Calculated properties

* TaFeMnCoO₆ [P1]: r²SCAN volume of the conventional unit cell 217.0 Å³, number of formula units Z 2, volume per atom 10.85 Å³
* Sr2Au3Zn5 [Ibam]: r²SCAN conventional cell volume 836.0 Å³, number of formula units Z 4
* HgBiAs [R3m]: PBEsol unit cell volume (hexagonal axes, Z = 3) 247.7 Å³
* PdSrAs₂ [Pmmm]: r2SCAN+rVV10 unit cell volume (Z = 1) 96.12 Å³
* Mo3AsP2 [R32]: PBEsol conventional cell volume (hexagonal axes) 264.9 Å³, number of atoms in the cell 18, volume per atom 14.71 Å³
* rock-salt CrN [Fm-3m]: PBEsol (remark: not the ground state) cell volume V 66.71 Å³, number of formula units Z 4, volume per atom 8.338 Å³
* Ga₂La₃Ge₄ [C2/m]: r²SCAN unit cell volume 428.5 Å³, number of atoms in the cell 18
* Ru₄Y₃Ge₁₃ [Pm3̄n]: r²SCAN volume of the unit cell 728.0 Å³, number of atoms in the cell 40, volume per atom 18.20 Å³
* SnCs₂Cl₂At₂ [I4/mmm]: PBEsol unit cell volume 590.5 Å³, number of formula units Z 2
* HfSe2Cl2 [P-1]: r2SCAN+D3(BJ) conventional cell volume (10 atoms) 251.9 Å³
* Mn₂Sn₂S₃Te [Pm]: HSEsol volume of the conventional unit cell 208.3 Å³, number of formula units Z 1
* SmCo3B2 [P6/mmm]: r²SCAN cell volume (6 atoms) 65.94 Å³
* Cd₇S₃Te₄ [R3m]: PBEsol volume of the unit cell (hexagonal axes) 1259 Å³, number of formula units Z 3
* Bi₂Ba₃TeO₉ [P3̄c1]: vdW-DF2 unit cell volume 536.1 Å³, number of atoms in the cell 30, volume per atom 17.87 Å³
* Sc4Co2Cu [R-3m]: PET-OMat-S (machine-learned potential) conventional cell volume (hexagonal axes, 21 atoms) 369.7 Å³
* BiIrLiAsO₆ [R3]: HSE06 unit cell volume (hexagonal axes, Z = 3) 367.7 Å³